Task: estimate the SevenNet-0 (machine-learned potential) result for orthorhombic LuScInF₇ (space group Amm2, No. 38).
Answer: unit-cell volume (20 atoms) 316.4 Å³

Task: estimate the r2SCAN+D3(BJ) result for monoclinic Ni₄TeSSe₆ (space group Cm, No. 8).
Answer: unit-cell volume 435.1 Å³, number of formula units Z 2 and volume per atom 18.13 Å³

Q: What does r2SCAN+rVV10 give for tetragonal Ti₂MnIn (space group P4/mmm, No. 123)?
A: The unit-cell volume (4 atoms) is 63.01 Å³.

Q: What does PBEsol give for hexagonal MoFe₃ (space group P6₃/mmc, No. 194)?
A: The unit-cell volume (Z = 2) is 89.44 Å³ and the volume per atom is 11.18 Å³.

Q: What does r2SCAN+rVV10 give for orthorhombic lithium gallium oxide (space group Pnma, No. 62)?
A: The unit-cell volume is 135.5 Å³, the number of formula units Z is 4 and the volume per atom is 8.470 Å³.

Q: What does r2SCAN give for ZrTa2Si2 (space group P4/mbm)?
A: The unit-cell volume (10 atoms) is 165.1 Å³.

Task: estimate the r2SCAN result for orthorhombic Cu₂SiS₃ (space group Imm2, No. 44).
Answer: unit-cell volume (Z = 2) 209.2 Å³

Q: What does r2SCAN give for wurtzite-derived orthorhombic zinc tin nitride (space group Pna2₁, No. 33)?
A: The unit-cell volume is 215.5 Å³ and the number of formula units Z is 4.

Q: What does r2SCAN give for orthorhombic InTa₂N₂ (space group Cmc2₁, No. 36)?
A: The unit-cell volume (160 atoms) is 2269 Å³.

Q: What does LDA give for SnSi2 (space group I4/mmm)?
A: The unit-cell volume is 112.1 Å³ and the number of atoms in the cell is 6.

Task: estimate the HSE06 result for rhombohedral ordered Ti₀.₂₅Zr₀.₇₅S₁.₅Se₀.₅ (space group R3̄m, No. 166).
Answer: unit-cell volume (hexagonal axes, 36 atoms) 840.7 Å³

Task: estimate the MACE-MPA-0 (machine-learned potential) result for tetragonal lanthanum aluminum oxide (space group I4/mcm, No. 140).
Answer: unit-cell volume (20 atoms) 223.2 Å³

Q: What does r2SCAN+U give for orthorhombic Sr₂Co₂O₅ (space group Pmmm, No. 47)?
A: The unit-cell volume (Z = 1) is 114.5 Å³.

Task: estimate the MACE-MPA-0 (machine-learned potential) result for orthorhombic Hf₂CoAl₃ (space group Cmmm, No. 65).
Answer: unit-cell volume 199.8 Å³, number of formula units Z 2 and volume per atom 16.65 Å³

Q: What does PBEsol give for tetragonal Hf₂TaInC (space group P4/mmm, No. 123)?
A: The unit-cell volume is 86.15 Å³, the number of formula units Z is 1 and the volume per atom is 17.23 Å³.

Q: What does r2SCAN+U give for TiTaO4 (space group Cmmm)?
A: The unit-cell volume is 137.5 Å³ and the number of formula units Z is 2.

Q: What does vdW-DF2 give for tetragonal MnNi (space group P4/mmm, No. 123)?
A: The unit-cell volume is 25.12 Å³, the number of formula units Z is 1 and the volume per atom is 12.56 Å³.

Task: estimate the PBEsol result for monoclinic Sc₂Nb₂O₇ (space group C2/m, No. 12).
Answer: unit-cell volume 298.2 Å³ and number of formula units Z 2

Q: What does PBEsol give for orthorhombic NiCu (space group Cmmm, No. 65)?
A: The unit-cell volume (4 atoms) is 43.34 Å³.

Task: estimate the GFN1-xTB (tight binding) result for rhombohedral PbSi₄C₃Ge₂ (space group R3m, No. 160).
Answer: unit-cell volume (hexagonal axes, 30 atoms) 483.2 Å³

Task: estimate the HISS+SOC result for Zn2SnTe2Se2 (space group P2).
Answer: unit-cell volume 201.0 Å³ and number of atoms in the cell 7

Task: estimate the PBEsol result for cubic perovskite caesium magnesium fluoride.
Answer: unit-cell volume (Z = 1) 73.02 Å³ and volume per atom 14.60 Å³

Q: What does r2SCAN give for orthorhombic LaInSb₂Te₆ (space group Imm2, No. 44)?
A: The unit-cell volume is 677.8 Å³ and the number of atoms in the cell is 20.

Task: estimate the rSCAN result for Li2IrIn (space group F-43m).
Answer: unit-cell volume (16 atoms) 246.5 Å³